{"compound": "CdCu₂GeS₂Se₂", "space_group": "Fmm2, no. 42", "system": "-2.4% biaxial strain in the (001) plane", "method": "CAM-B3LYP", "min. optical phonon freq. at Γ (imag. as negative) [cm-1]": 61.75}
{"compound": "Cs₂UB₂O₆", "space_group": "R-3m, no. 166", "method": "r²SCAN+U", "energy above hull (E_hull) [meV atom⁻¹]": 17, "theoretical density [g cm⁻³]": 5.54}
{"compound": "Tl(0001) on PbWO4(101) (scheelite structure)", "method": "r²SCAN+rVV10", "remark": "this method failed a lab check: a work of adhesion's change between two substrates", "work of separation (WoS) [J/m²]": 0.39, "work of adhesion (lesser of the work of separation and twice the metal surface energy) [J/m²]": 0.39, "Young contact angle θY [degrees]": 100}
{"compound": "Au₄BaGe₃", "space_group": "P4/mmm, no. 123", "method": "r²SCAN", "DOS(EF) [per eV per atom]": 0.41}
{"compound": "La2Ni3Ga5", "space_group": "Ibam", "method": "r²SCAN", "ħω_p [eV]": 2.49, "root-mean-square Fermi velocity [×10⁵ m/s]": 2.98, "ρ·λ [×10⁻¹⁶ Ω m²]": 26.1, "ħω_p,min [eV]": 2.02, "plasma frequency along the direction where it is highest [eV]": 3.07, "figure of merit ρλ along the optimal transport axis [×10⁻¹⁶ Ω m²]": 18.1}
{"compound": "PdSnTe3", "space_group": "C2/m", "method": "r²SCAN+rVV10", "elastic stiffness C46 [GPa]": 1.3}
{"compound": "hexagonal La2O3", "space_group": "P-3m1", "system": "Hf on La's site next to Hf on La's site", "method": "HSE06", "transition level (2+/0) above Ev [eV]": 4.61, "transition level (2+/0) below Ec [eV]": 0.70}
{"compound": "GaNaP", "space_group": "C2/m, no. 12", "method": "PBEsol", "modulus of rigidity (G) [GPa]": 20, "elastic modulus (E) [GPa]": 51}
{"compound": "HgPtSr₂", "space_group": "R3m, no. 160", "method": "r²SCAN", "theoretical density [g cm⁻³]": 6.516, "average nearest-neighbour interatomic distance [angstrom]": 3.011, "unit-cell parameter a [angstrom]": 4.711, "lattice parameter c [angstrom]": 22.71, "mean bond length between the Hg site and its 3 nearest neighbours [angstrom]": 2.720}
{"compound": "amorphous Si56Ta44 oxide", "method": "r²SCAN", "remark": "a learned potential made the glass", "formation energy per atom [eV per atom]": -2.920}
{"compound": "AgCoLa₄", "space_group": "C2/c, no. 15", "method": "r²SCAN", "Ag 4d PDOS per atom integrated over occupied states": 9.7, "band center ε_4d − EF of occupied Ag states [eV]": -5.15}
{"compound": "Sr2Ba3CaN2Sb2", "space_group": "Fmmm", "method": "r²SCAN", "volume per atom [Å^3/atom]": 29.9}
{"compound": "orthorhombic alpha-copper(I) thiocyanate", "method": "PBE0", "calculated band gap [eV]": 4.41, "measured": "CuSCN (phase not stated): band gap 3.5 eV"}
{"compound": "palladium monotelluride (PdTe)", "space_group": "R3m, no. 160", "method": "r²SCAN", "CIELAB lightness L*": 82, "a* value": -2, "b* value": 2, "C* value in CIELAB color space": 3}
{"compound": "Au₅Sr₆", "space_group": "Immm, no. 71", "method": "r²SCAN", "reflection dip wavelength λ_dip [nm]": 440, "R at the reflectance dip [%]": 22}
{"compound": "P6₃/mmc Ti₃AlC₂(0001)/P-3m1 CaMg₂Bi₂(0001) interface", "method": "r²SCAN+rVV10", "minimum distance across the interface d_min [angstrom]": 2.87, "interfacial dipole energy [eV]": 2.07}